Computed values

Ta2 Zr1 in Fd-3m was studied in vdW-DF-cx, where its conventional cell volume (24 atoms) equals 475.2 Å³.
Within PET-OMat-S (machine-learned potential), Co1 Ni2 Si6 in P-3m1 is found to have a cell volume (9 atoms) of 117.5 Å³.
Within LDA, Au2 I4 K1 Tl1 in I222 is found to have a cell volume of 538.6 Å³ and a number of atoms in the cell of 16.
Within MACE-MPA-0 (machine-learned potential), Ba1 O6 Sr1 Zr2 in P4/mmm is found to have a unit cell volume of 151.0 Å³ and a number of atoms in the cell of 10.